Calculated properties

- Cs3RbCu2P2 in Pm: rev-vdW-DF2 cell volume V (8 atoms) 259.2 Å³, volume per atom 32.40 Å³
- FePtSi2 in P4/mmm: HSE06 unit cell volume (Z = 1) 50.98 Å³
- tetragonal zinc fluoride: PET-OMATPES (a learned potential that was trained on r2SCAN), at its own relaxed structure and not DFT's unit cell volume 69.36 Å³, number of formula units Z 2
- tetragonal Ta2HfW5 in P-4m2, #115: PBEsol+SOC volume of the unit cell 131.5 Å³, number of formula units Z 1, volume per atom 16.44 Å³
- Heusler TiFe2Al: PET-OMat-S (machine-learned potential) cell volume 197.4 Å³, number of atoms in the cell 16, volume per atom 12.34 Å³
- tetragonal BaYTe2H in P4/mmm, #123: PBEsol volume of the unit cell 150.2 Å³, number of atoms in the cell 5
- V5B2Si T2 phase: LDA volume of the unit cell (32 atoms) 341.3 Å³, volume per atom 10.66 Å³
- orthorhombic ScNbSiGe in Pmc21, #26: MACE-MPA-0 (machine-learned potential) conventional cell volume 136.4 Å³, number of atoms in the cell 8
- tetragonal BiOBr in P4/nmm: r2SCAN0 unit cell volume 129.6 Å³, number of formula units Z 2, volume per atom 21.60 Å³
- YZnNiGe2 in I-4m2: SevenNet-0 (machine-learned potential) conventional cell volume 173.2 Å³, number of atoms in the cell 10, volume per atom 17.32 Å³
- tetragonal CaAgCuSi2 in I-4m2, #119: r²SCAN unit-cell volume (Z = 2) 175.9 Å³, volume per atom 17.59 Å³
- hexagonal ZrCu2Si in P63/mmc, #194: r²SCAN cell volume (Z = 2) 116.7 Å³
- orthorhombic Bi2RuFeO6 in Pmm2, #25: MACE-MPA-0 (machine-learned potential) cell volume V 146.2 Å³, number of atoms in the cell 10, volume per atom 14.62 Å³
- tetragonal Ti7Ta5Pd16 in P4/mmm, #123: r²SCAN unit cell volume (28 atoms) 439.6 Å³
- orthorhombic La2ZrO5 in Pnma, #62: r²SCAN conventional cell volume (Z = 4) 501.4 Å³, volume per atom 15.67 Å³
- LaScSi in I4/mmm: r²SCAN unit cell volume (12 atoms) 308.3 Å³
- anatase hafnium oxide in I41/amd, #141: PET-OMAD-S (machine-learned potential) cell volume 165.5 Å³, number of atoms in the cell 12, volume per atom 13.79 Å³
- hexagonal FeMg2Al3Ga3 in P-62m, #189: PBEsol unit cell volume 153.0 Å³, number of formula units Z 1
- trigonal Mg2STe in P3m1, #156: PBEsol volume of the unit cell 110.0 Å³, number of formula units Z 1
- CuAu-ordered Ga2AsSb in P-4m2: PET-MAD-S 1.6 (machine-learned potential) unit-cell volume 103.1 Å³, number of formula units Z 1
- tetragonal LaPt3Si in P4mm, #99: r²SCAN volume of the conventional unit cell (5 atoms) 93.70 Å³
- cubic Ba2CoMoO6 in Fm-3m, #225: r2SCAN+U unit cell volume 532.4 Å³, number of formula units Z 4
- monoclinic Nb2V2Pt in P2/m, #10: PET-MAD-S 1.6 (machine-learned potential) unit cell volume (Z = 2) 156.0 Å³, volume per atom 15.60 Å³
- Ga3AlN4 in C2/m: PBE unit cell volume 150.8 Å³, number of formula units Z 2, volume per atom 9.426 Å³
- Si2GeC in Cm: PBEsol volume of the conventional unit cell 240.8 Å³, number of formula units Z 4, volume per atom 15.05 Å³
- monoclinic ordered In0.75Ga0.25P0.5As0.5 in Cm, #8: PBEsol conventional cell volume (16 atoms) 405.4 Å³
- orthorhombic MgVF4 in Cmmm, #65: r2SCAN+U unit cell volume 140.2 Å³, number of formula units Z 2
- HCaOCl in P63mc: SevenNet-0 (machine-learned potential) unit cell volume 131.6 Å³, number of formula units Z 2, volume per atom 16.46 Å³
- tetragonal Rh5InAl4 in P4/mmm, #123: TM volume of the conventional unit cell 138.2 Å³, number of formula units Z 1
- triclinic C10H8Cl2N2O3S2Sb2 in P-1, #2: r2SCAN+rVV10 unit cell volume 805.6 Å³, number of atoms in the cell 58
- Mg2Si2AsP3 in C2: PBEsol conventional cell volume 341.0 Å³, number of atoms in the cell 16
- hexagonal LaCdSi in P-6m2, #187: r²SCAN volume of the conventional unit cell 75.63 Å³, number of atoms in the cell 3